Calculations on tetragonal FeNiCu2 in I-4m2 with DFT (r2SCAN) yield a unit cell volume (Z = 2) of 91.14 Å³ and a volume per atom of 11.39 Å³.